SevenNet-l3i5 (machine-learned potential) gives InGa2Ge [Pmmm] a unit cell volume (4 atoms) of 87.75 Å³ and a volume per atom of 21.94 Å³.
r²SCAN predicts that Sc6In2N [Fm-3m] has a cell volume of 732.5 Å³ and a number of formula units Z of 4.
r2SCAN+rVV10 predicts that K3AgAu2Cl9 [P-3m1] has a unit cell volume of 383.2 Å³, a number of atoms in the cell of 15 and a volume per atom of 25.55 Å³.
PBE+D3(BJ) gives beta-MgCl2 [P-3m1] a unit-cell volume of 66.37 Å³ and a number of formula units Z of 1.